[r2SCAN+rVV10] C5H5AlBr3N (No. 14): electron density-of-states effective mass = 6.6 m_e, electron effective density of states (Nc) at 300 K = 4.2e+20 per cm³, energy separation to the next conduction band = 0.00 eV, effective mass (holes) = 7.5 m_e, valence band DOS mass = 9.9 m_e, effective DOS Nv (T = 300 K) = 7.9e+20 per cm³
[r2SCAN+rVV10 with HSE06 band edges] SrSeO3 (P21/c), S on O's site, site 4e at 0.35 -0.06 0.77 (remark: further charges may be stable): no. of unpaired electrons for defect charge +4 = 0.00, no. of unpaired electrons for defect charge +1 = 1, no. of unpaired electrons for defect charge 0 = 0.00
[SevenNet-l3i5 (machine-learned potential)] Ge2MoV2 (No. 127), under biaxial strain of +1% in the (110) plane (remark: doubtful: it relaxed to a cell whose proportions differ from the given one's by over 8%): strain energy = 2.344 meV/atom, average in-plane stress (tensile positive) = 2.544 GPa
[r2SCAN shifted to the HSE06 gap] Rb2TlAlO4 (I-4): static refractive index n(0) = 1.81, high-frequency relative permittivity = 3.29, refractive index n (λ = 589 nm) = 1.87, birefringence in the long-wavelength limit = 0.056, refractive-index anisotropy at 589 nm = 0.058, Abbe coefficient = 17
[r2SCAN meta-GGA] B2O6SiSr (No. 148), T = 300 K: phononic part of the thermal conductivity for heat flow along the crystallographic a axis = 14 W m-1 K-1, b-direction phonon thermal conductivity kph = 14 W m-1 K-1, lattice thermal conductivity along the c axis = 6.5 W m-1 K-1
[r2SCAN+rVV10] cubic boron phosphide (100) on a cubic lutetium oxide (100) substrate: shortest film–substrate distance = 1.37 Å, interfacial dipole energy = 3.10 eV
[r2SCAN meta-GGA] AgAsOSe (P21): energy above the hull (EAH) = 60 meV/atom, cohesive energy (E_coh) = 3.33 eV atom⁻¹, crystal density = 5.46 g/cm^3
[r2SCAN meta-GGA] AgPSn (No. 160): mean atomic volume = 27 Å3/atom
[r2SCAN+SOC] S4Se2W3 (No. 156), hole carriers (remark: The undoped crystal's own electrons and holes change the coefficient by 10 μV/K or more up to 10¹⁹ per cm³ at 900 K, and the second set's often at heavier doping and lower temperature too. Those values hang on the gap, and on giving electrons and holes the same relaxation time. r2SCAN usually makes a gap too narrow. HSE06 gives these bands a gap of 1.06 eV): Seebeck coefficient (1e+18 cm⁻³ doping, 900 K) = 140 μV K⁻¹, Seebeck coefficient (1e+19 cm⁻³ doping, 900 K) = 361 μV K⁻¹, Seebeck coefficient (1e+20 cm⁻³ doping, 900 K) = 190 μV K⁻¹, Seebeck coefficient (1e+21 cm⁻³ doping, 900 K) = 91 μV K⁻¹
[r2SCAN meta-GGA] FeHfMnTi (No. 99): crystal density = 8.97 g/cm^3
[r2SCAN+rVV10 with HSE06 band edges] mercuric iodide/molybdenum disulfide heterobilayer: conduction-band offset (top layer minus the bottom layer) = 0.270 eV
[r2SCAN, against HSE06's band edges] Cu2Se2SiTe2Zn (No. 5), Bi incorporated on the Si sublattice: EA − EV = 0.79 eV, distance of the deepest charge transition level from the closer band edge = 0.56 eV
[DFT (PBEsol)] BeSTe2Zn2 (No. 186), under biaxial strain of +3% in the (11-20) plane: wavenumber of the lowest-lying optical phonon at the Brillouin zone centre (negative if imaginary) = 29.17 cm-1
[r2SCAN meta-GGA] Al2As6Ga3In (No. 156): ΔEf = -0.5 eV atom⁻¹
[r2SCAN+rVV10] C10H11F4N3O6 (C2): nitrogen 2p occupation number per atom = 3.8, mean energy of the filled nitrogen 2p states measured from the valence band edge = -6.44 eV, fluorine 2p occupation number per atom = 5.3, mean energy of the filled fluorine 2p states measured from the valence band edge = -5.43 eV
[r2SCAN+rVV10] S12Ta7 (No. 12): monolayer ionization potential = 6.04 eV, work function difference ΔΦ between the two faces of a free-standing layer = 0.00 eV, calculated bandgap difference ΔEg (isolated layer minus bulk crystal) = 0.00 eV, net sheet magnetisation of a free-standing layer = 1.8 μB per nm², E_exf = 27.1 meV/Å²